Calculated properties

TaNbC₂ in R3̄m, No. 166
functional: DFT-r2SCAN
total spin moment: 0.00 μB/formula unit

ScHf4N4 in I4/m
functional: DFT-r2SCAN
net magnetisation per formula unit: 0.00 Bohr magnetons

LuFeNSe in P4/mmm, No. 123
functional: DFT-r2SCAN
remark: not the ground state
magnetic moment per formula unit: 3.66 μB

RbBaIrH₆ in P6₃mc, No. 186
functional: DFT-r2SCAN
net magnetic moment: 0.00 μB per formula unit